First-principles data

Compound & Space group & Case & Method & Result \\
\hline
NaYS₄ & P4/nbm & - & HSE & calculated direct band gap 2.67 eV; bandgap calculated with spin–orbit coupling (SOC) 1.88 eV \\
La₂Pt₄ZnAg₃ & C222 & - & HSE & density of states within about 0.4 eV of the Fermi energy 0.311 states/eV per atom; highest Gamma-point phonon wavenumber of the calculated cell 179.5 cm-1; ΔH_mix relative to LaPt₂Zn₂ (I4/mmm) and LaPt₂Ag₂ (I4/mmm) 1.713 meV/atom \\
LiAlP₂S₆ & C2/c & T/K = 600 & r2SCAN+rVV10 & cutoff frequency for 50% of the phonon heat transport in 100 nm grains 58 cm-1; cutoff frequency for 90% of the phonon heat transport in 100 nm grains 132 cm-1 \\
(101̄) Li₃Cd₂SbO₆ surface & C2/m & - & r²SCAN & E_ads(H₂O) on a metal or metalloid ion -0.85 eV \\